First-principles data

chalcopyrite-type CuPN₂ | a model fitted to full electron-phonon transport (PBEsol, on bands fitted to HSE06's, with spin-orbit coupling) | highest direction-averaged electron power factor (PF), modelled by a fit to full matrix elements 18 μW/(cm K²)
hexagonal Li₃Sb [P6₃/mmc, hexagonal], carriers: electrons | a model fitted to full electron-phonon transport (PBEsol, on bands fitted to HSE06's) | highest direction-averaged electron power factor (PF), modelled by a fit to full matrix elements 7.9 μW/(cm K²)